formula & space group & case & functional & remark & result & lab value \\
\hline
InHfRu$_{2}$ & Fm-3m & - & r2SCAN & - & unscreened intraband plasma energy 4.16 eV; lowest bulk plasmon energy 13.96 eV; fraction of incident sunlight absorbed by an opaque specimen 49 %; luminous transmittance T$_{lum}$ for a 10 nm thin film 27 %; interband ε$_{2}$ averaged over 800–2500 nm 19 & - \\
Pb$_{8}$BaRb$_{6}$O$_{12}$ & R3 & - & r2SCAN & - & shear modulus 11 GPa; elastic modulus (E) 28 GPa & - \\
TaSiAs & P4/nmm & - & r2SCAN & - & principal component of the electric field gradient at the tantalum site -14.4 ×10²¹ V/m²; EFG asymmetry (Ta) 0.00; modulus of the tantalum nuclear quadrupole coupling e²Qq/h 1102 MHz; Ta NQR frequency ν$_{NQR}$ (highest line) 236 MHz; principal component of the electric field gradient at the silicon site -4.32 ×10²¹ V/m²; EFG asymmetry (Si) 0.00 & - \\
RhRuBa$_{2}$Ge$_{2}$ & P-4m2 & - & r2SCAN+rVV10 & - & shear modulus 21.6 GPa; elastic modulus (E) 52.3 GPa; lateral contraction ratio ν 0.21; volumetric mass density 6.66 g cm⁻³; K 15.1 GPa; universal elastic anisotropy index 7.6 & - \\
YLu & P-6m2 & 3 + 3 superlattice & LAK & - & D(E) averaged from about 0.4 eV below to about 0.4 eV above E$_{F}$ 1.522 states/eV per atom & - \\
ZnCaSrS$_{3}$ & Cmcm & - & B3PW91 & - & median photon energy of the optical transitions 7.749 eV & - \\
RuCoBiO$_{6}$ & P312 & T/K = 600 & r2SCAN+U & - & heat-carrier mean free path (median) 5.3 nm; median v$_{g}$ of heat-carrying phonons 2.4 km/s; median lifetime of heat-carrying phonons 2.7 ps & - \\
rutile GeO$_{2}$ & P4$_{2}$/mnm & As–vacancy complex ($\mathrm{As_{Ge}}$–$\mathrm{Va_{Ge}}$) & HSE06 & As_Ge–v_Ge can rearrange into a lower defect & (-2/-3) level relative to the valence band maximum 1.77 eV; (-2/-3) level's depth below the conduction band minimum 1.97 eV & - \\
YIr2 on InAs(001) & - & - & r2SCAN with HSE06 band edges & this method failed its lab check & φ$_{Bn}$ -0.57 eV; φ$_{Bp}$ 0.82 eV & - \\
Ir$_{9}$LaCa$_{2}$ & R-3m & - & r2SCAN & - & average QTAIM charge of Ca 1.39 e; average QTAIM charge of La 1.66 e; average QTAIM charge of Ir -0.49 e & - \\
PbBiInSn6Te9 & P3 & - & r2SCAN & - & compression modulus 29 GPa & - \\
IrSrO$_{3}$ & R-3c & - & r2SCAN & - & resistivity × MFP, worst axis 29.2 ×10⁻¹⁶ Ω m²; spin polarisation of the current -98 % & - \\
InSc$_{6}$S$_{4}$ & Cmcm & - & r2SCAN & - & TCR at room temperature 0.37 % per K; 77 K resistivity 14 uOhm cm; electrical resistivity ρ at room temperature of a 8 nm wire oriented along the most favourable of the three axes 91 uOhm cm; 300 K current-weighted mean free path of conduction electrons 3.6 nm; Drude lifetime τ$_{D}$ at room temperature 11 fs; κ$_{e}$ (Wiedemann–Franz, 300 K) 7.6 W m-1 K-1 & - \\
Zn$_{6}$NbMn & P4/mmm & - & PBEsol & - & lowest zone-center optical phonon frequency (negative if imaginary) 121.8 cm⁻¹ & - \\
VRuAs & F-43m & (311) surface, ending in Ru over As, from the bulk band edges & HSE06 & - & surface ionization potential (IP) 4.46 eV & - \\
Ru4Al13 & C2/m & - & r2SCAN & metallic, and in good metals electrons carry most of the heat & K/G 1.78; speed of longitudinal sound waves 7.28 km/s; shear wave velocity 4.12 km/s; average sound velocity 4.58 km/s; T$_{D}$ 552 K; lower limit of lattice thermal conductivity 1.4 W m-1 K-1 & - \\
GaSb/AlAs0.0625Sb0.9375 on InP0.8125Sb0.1875(001) & - & - & HSE06 with spin–orbit coupling & - & conduction band step from GaSb to AlAs$_{0.0625}$Sb$_{0.9375}$ 0.162 eV; valence band step from AlAs$_{0.0625}$Sb$_{0.9375}$ to GaSb 0.506 eV; calculated band gap of GaSb 0.669 eV; calculated band gap of AlAs$_{0.0625}$Sb$_{0.9375}$ 1.337 eV & - \\
IrAsTe & Pca2$_{1}$ & - & r2SCAN & - & volume per atom 19.9 Å³/atom & - \\
Ag2CuCoCa4N2 & #139 & lattice parameters set to Sr4CoCuAg2N2 values & LDA & - & D(E) averaged from about 0.2 eV below to about 0.2 eV above E$_{F}$ 0.573 states/eV per atom; spin polarization P close to the Fermi level -14.99 %; maximum site-projected spin moment 0.762 μB & - \\
Ru$_{2}$LaSb$_{2}$ & I4/mmm & - & HSEsol & - & calculated energy band gap 0.00 eV & - \\
(1 1 0) Al$_{16}$Pd$_{7}$Nb$_{6}$ surface & Fm-3m & - & r2SCAN+rVV10 & - & surface energy 1.83 J/m2 & - \\
AlPt$_{3}$Sc$_{2}$ & R-3m & - & r2SCAN & - & average QTAIM charge of Sc 1.65 e; average QTAIM charge of Pt -1.73 e; average QTAIM charge of Al 1.89 e & - \\
hcp Mg & P63/mmc & +2% biaxial strain in the (0001) plane & PBEsol & doubtful: the k-mesh, or the interpolation on it, may be too coarse; without LO-TO splitting & highest phonon wavenumber at q = 0 (without LO–TO splitting) 255 cm⁻¹ & unstrained Mg (hcp, P63/mmc): highest zone-centre phonon = 7.23 THz, or 241 cm⁻¹ (290 K, Γ3+ mode, from force-constant fit to measured phonon data) \\
ThBrCl3 & Cmcm & - & r2SCAN+rVV10 & - & in-plane effective electron mass m*$_{e}$,∥ 2.2 m_0; m$_{e}$* (DOS) 5.0 m_0; electron effective density of states (Nc) at room temperature 2.8e+20 per cm³; E$_{CB2}$ − E$_{CB1}$ 0.00 eV; hole effective mass 4.7 m_0; m$_{h}$* (∥ layers) 4.2 m_0 & - \\